DFT results

Within r2SCAN meta-GGA, amorphous Zr0.8N0.2 (remark: a learned potential made the glass; this method failed its lab check) is found to have a κe + κL at 600 K of 8.34 W/m-K.